First-principles data

| crystal | symmetry | functional | highest zone-center phonon frequency of the computed cell [cm^-1] |
|---|---|---|---|
| La3Au2Zn | No. 123 | MACE-MPA-0 (machine-learned potential) | 107.4 |
| ordered MgSe0.25Te0.75 | No. 31 | HSE06 hybrid DFT | 288.1 |